r²SCAN+DMFT at 600 K with U = 10 eV and no U on the anions, paramagnetic, at long wavelengths gives ilmenite-type manganese metastannate (u: 10.0, double counting: following, bands: r2scan, kelvin: 600, wavelength: 633) a long-wave refractive index by DMFT of 2.05.